DFT results

1. MnCrB4 [Immm]: DFT (r2SCAN) nearest neighbours (B–B) 1.74 Å, nearest neighbours (Cr–B) 2.29 Å, nearest neighbours (Mn–B) 2.30 Å
2. YSr2KBr8 [P2/m]: r2SCAN+rVV10 volume 36.3 Å³ per atom